Simulation summary

Task: estimate the PBEsol result for Ca2ZrTiO6 (P4mm).
Answer: cell volume (10 atoms) 128.2 Å³ and volume per atom 12.82 Å³

Q: What does r2SCAN give for Sc12Ni5In (Immm)?
A: The cell volume (36 atoms) is 708.8 Å³.

Q: What does PBEsol give for AlB2-type yttrium diboride?
A: The cell volume (Z = 1) is 35.49 Å³ and the volume per atom is 11.83 Å³.

Q: What does r2SCAN+rVV10 give for TaNb3Se8 (Pm)?
A: The cell volume is 269.0 Å³, the number of formula units Z is 1 and the volume per atom is 22.42 Å³.

Q: What does LDA give for Ni6GaSn (P-6m2)?
A: The cell volume (8 atoms) is 91.12 Å³ and the volume per atom is 11.39 Å³.

Task: estimate the PBEsol result for YZr5N4 (C2/m).
Answer: cell volume 295.6 Å³, number of formula units Z 2 and volume per atom 14.78 Å³

Task: estimate the LDA result for SiGe (P63/mmc).
Answer: cell volume 68.91 Å³, number of formula units Z 2 and volume per atom 17.23 Å³

Task: estimate the r2SCAN+rVV10 result for ScMn2Si2 (I4/mmm).
Answer: cell volume 145.9 Å³ and number of formula units Z 2

Task: estimate the SevenNet-0 (machine-learned potential) result for Hf2P (P-62m).
Answer: cell volume (9 atoms) 162.3 Å³ and volume per atom 18.03 Å³

Task: estimate the r2SCAN result for Si2ZrGeO8 (I-42m).
Answer: cell volume (Z = 2) 240.9 Å³

Q: What does r2SCAN give for TaCoGe (Pnma)?
A: The cell volume (12 atoms) is 165.2 Å³.

Task: estimate the PET-MAD-S 1.6 (machine-learned potential) result for CaCu5 (F-43m).
Answer: cell volume 343.0 Å³, number of atoms in the cell 24 and volume per atom 14.29 Å³